{"compound": "triclinic MgZnHg2O4", "space_group": "P-1", "method": "DFT (r2SCAN)", "volume of the unit cell [Å³]": 105.1, "number of atoms in the cell": 8}
{"compound": "hexagonal WMoTe4", "space_group": "P-6m2", "method": "rev-vdW-DF2", "volume of the unit cell [Å³]": 152.5, "number of formula units Z": 1}
{"compound": "HgBiAs", "space_group": "P3m1", "method": "DFT (r2SCAN)", "cell volume [Å³]": 87.20, "number of atoms in the cell": 3, "volume per atom [Å³]": 29.07}
{"compound": "La2Fe2P2N", "space_group": "C2/m", "method": "DFT (r2SCAN)", "unit-cell volume (14 atoms) [Å³]": 245.0, "volume per atom [Å³]": 17.50}
{"compound": "tetragonal LuTiSn", "space_group": "P4/nmm", "method": "DFT (PBEsol)", "cell volume V [Å³]": 133.4, "number of atoms in the cell": 6}
{"compound": "rutile-type zirconium oxide", "method": "MACE-MPA-0 (machine-learned potential)", "volume of the conventional unit cell (Z = 2) [Å³]": 79.98}
{"compound": "ZrPtSi", "space_group": "P-62m", "method": "SevenNet-l3i5 (machine-learned potential)", "unit cell volume (9 atoms) [Å³]": 149.6}
{"compound": "CuRh(SO4)2", "space_group": "C2/m", "method": "hybrid DFT (HSE06)", "cell volume V (Z = 2) [Å³]": 316.6, "volume per atom [Å³]": 13.19}
{"compound": "hexagonal RuTaCN", "space_group": "P63mc", "method": "DFT (PBEsol)", "unit cell volume [Å³]": 85.14, "number of atoms in the cell": 8}
{"compound": "tetragonal LiScAgAl", "space_group": "I-4m2", "method": "r²SCAN-L", "volume of the conventional unit cell [Å³]": 134.8, "number of atoms in the cell": 8}
{"compound": "tetragonal PbSnO2Te", "space_group": "I4mm", "method": "r²SCAN+rVV10", "volume of the conventional unit cell (Z = 2) [Å³]": 194.6, "volume per atom [Å³]": 19.46}
{"compound": "orthorhombic Sr3GaO2", "space_group": "Pmmn", "method": "DFT (r2SCAN)", "unit cell volume (Z = 12) [Å³]": 1535}
{"compound": "orthorhombic MgAu5Al2", "space_group": "Cmmm", "method": "DFT (PBEsol)", "remark": "doubtful: it relaxed to a cell whose proportions differ from the given one's by over 8%", "unit cell volume (16 atoms) [Å³]": 265.1}
{"compound": "rhombohedral Ca3Bi2Te6", "space_group": "R-3m", "method": "r²SCAN+U", "conventional cell volume (hexagonal axes) [Å³]": 1137, "number of formula units Z": 3}
{"compound": "trigonal Nb4Ga2BC", "space_group": "P-3m1", "method": "DFT (PBEsol)", "cell volume [Å³]": 115.8, "number of atoms in the cell": 8}
{"compound": "Pb2Cu4CdZnS8", "space_group": "P-42m", "method": "DFT (r2SCAN)", "cell volume [Å³]": 341.8, "number of formula units Z": 1}
{"compound": "cubic Tl3TaS4", "space_group": "P-43m", "method": "r²SCAN+rVV10", "unit cell volume [Å³]": 444.9, "number of formula units Z": 1}
{"compound": "cubic Al3ScN4", "space_group": "P-43m", "method": "DFT (PBE)", "unit cell volume [Å³]": 92.91, "number of formula units Z": 1, "volume per atom [Å³]": 11.61}
{"compound": "LiMnS2", "space_group": "R-3m", "method": "DFT (PBE)", "remark": "not the ground state", "unit cell volume (hexagonal axes, Z = 3) [Å³]": 195.1}
{"compound": "tetragonal MgMoRu2", "space_group": "P4/mmm", "method": "DFT (PBEsol)", "cell volume V [Å³]": 58.38, "number of formula units Z": 1}
{"compound": "BaSrCa8", "space_group": "P4/m", "method": "PET-OMat-S (machine-learned potential)", "volume of the unit cell [Å³]": 452.6, "number of formula units Z": 1}
{"compound": "theta-dinickel silicide", "space_group": "P63/mmc", "method": "SevenNet-0 (machine-learned potential)", "volume of the unit cell [Å³]": 65.63, "number of atoms in the cell": 6}
{"compound": "Co2RhCl6", "space_group": "Pnnm", "method": "r²SCAN+rVV10", "unit-cell volume [Å³]": 353.5, "number of formula units Z": 2}
{"compound": "Sc4TiC4", "space_group": "C2/m", "method": "DFT (r2SCAN)", "unit cell volume (Z = 2) [Å³]": 249.1}
{"compound": "rhombohedral CuInAl3GaO8", "space_group": "R3m", "method": "DFT (LDA)", "unit cell volume (hexagonal axes) [Å³]": 415.9, "number of formula units Z": 3}
{"compound": "tetragonal PbBiO2I (lead bismuth oxyiodide)", "space_group": "I4mm", "method": "hybrid DFT (HSE06)", "volume of the conventional unit cell [Å³]": 225.9, "number of atoms in the cell": 10}
{"compound": "triclinic Ag4Zn2SnGeS8", "space_group": "P1", "method": "DFT (PBEsol)", "cell volume V (16 atoms) [Å³]": 345.2, "volume per atom [Å³]": 21.57}
{"compound": "cubic MoAu3", "space_group": "Fm-3m", "method": "EAM (force field)", "remark": "not the ground state", "conventional cell volume [Å³]": 274.8, "number of formula units Z": 4}
{"compound": "orthorhombic SnSi2O6", "space_group": "C222", "method": "MACE-MPA-0 (machine-learned potential)", "unit-cell volume [Å³]": 296.7, "number of formula units Z": 2}
{"compound": "Cd4Zn2Se2TeS3", "space_group": "P1", "method": "DFT (r2SCAN)", "unit cell volume [Å³]": 309.9, "number of atoms in the cell": 12, "volume per atom [Å³]": 25.83}
{"compound": "hexagonal Sc2InS", "space_group": "P63/mmc", "method": "SG4", "conventional cell volume [Å³]": 162.4, "number of atoms in the cell": 8}
{"compound": "orthorhombic CaCu4SbAs", "space_group": "Cmmm", "method": "PET-OMat-S (machine-learned potential)", "conventional cell volume [Å³]": 480.1, "number of formula units Z": 4}